DFT results

formula  symmetry  case  method  remark  result
rhombohedral Li<sub>2</sub>AgRhBr<sub>6</sub>  R3  -  DFT (r2SCAN)  -  electron DOS mass m<sub>de</sub> 5.1 m0; electron effective density of states (Nc) at 300 K 2.9e+20 cm⁻³; energy of the next conduction band above the lowest one 0.26 eV; hole eff. mass 6.6 m0; density of states effective mass of holes 14 m0; N<sub>v</sub> at 300 K 1.4e+21 cm⁻³
rhombohedral nickel(III) sulfate  R-3  -  r²SCAN+U  -  elastic shear modulus 36.7 GPa; Young modulus 85.0 GPa; negative ratio of transverse to axial strain 0.16; calculated density 3.23 g/cm³; bulk modulus −V(∂P/∂V) 41.1 GPa; universal anisotropic index 0.22
tetragonal LaY<sub>4</sub>Pd<sub>5</sub>  P4/mmm  -  DFT (r2SCAN)  -  bulk modulus 92 GPa
(10-11)-oriented rhombohedral CoCu<sub>6</sub> surface  R-3m  slab thickness = 10.8 Å  DFT (r2SCAN)  -  average nearest-neighbour interatomic distance 2.472 Å; distance between the top and bottom atomic planes of the slab 10.37 Å; shortest interatomic distance d<sub>min</sub> 2.395 Å
orthorhombic AuAsTe  Pca2<sub>1</sub>  -  r²SCAN + spin-orbit coupling  The undoped crystal's own electrons and holes change the coefficient by 10 μV/K or more up to 10¹⁸ per cm³ at 600 K and up to 10¹⁹ at 900 K, and the second set's often at heavier doping and lower temperature too. Those values, of which some even have their sign reversed, hang on the gap, and on giving electrons and holes the same relaxation time. r2SCAN usually makes a gap too narrow. HSE06 gives these bands a gap of 0.72 eV  thermoelectric power of the undoped crystal parallel to the c axis at 300 K -381 μV K⁻¹; thermoelectric power of the undoped crystal parallel to the c axis at 600 K -184 μV K⁻¹; thermoelectric power of the undoped crystal parallel to the c axis at 900 K -112 μV K⁻¹
CsLaS2  R-3m  -  DFT (PBEsol)  -  minimum optical phonon frequency ω<sub>min</sub> at the Γ point (imaginary modes negative) 55.70 cm-1; κ<sub>l</sub>,avg (300 K) 2.786 W/(m·K); κ<sub>ph</sub>(300 K) perpendicular to the c axis 3.202 W/(m·K); κ<sub>L</sub>,c(300 K) 1.955 W/(m·K); lattice thermal conductivity (κ<sub>xx</sub> + κ<sub>yy</sub> + κ<sub>zz</sub>)/3 at 300 K with one isotope per element 2.790 W/(m·K)
hexagonal MoVB<sub>4</sub>  P6/mmm  -  DFT (r2SCAN)  -  computed energy gap 0.00 eV
rhombohedral LaInBiN  R3m  -  hybrid DFT (HSE06)  -  computed minimum direct energy gap 0.92 eV; computed SOC-corrected band gap 0.36 eV; calculated density 7.62 g/cm³; energy relative to the most stable decomposition products 45 meV/atom
CaAu3In3  Pmmn  -  DFT (r2SCAN)  -  cell volume per atom 22.9 Å^3/atom
cubic MoCr<sub>4</sub>Al  F-43m  uniaxially strained by -0.75% along [110]  PET-OMAD-S (machine-learned potential)  -  strain energy 0.569 meV/atom; longitudinal stress in uniaxial tension (+) or compression (−) -1.892 GPa
cadmium(0001)/single-layer arsenene  -  -  r²SCAN+rVV10  -  unrelaxed W<sub>sep</sub> 0.438 J m-2; interlayer spacing at the contact 3.168 Å; contact work function 3.945 eV
cubic VRuFeIn  F-43m  -  DFT (PBEsol)  without LO-TO splitting  highest phonon wavenumber at q = 0 (without LO–TO splitting) 243 cm-1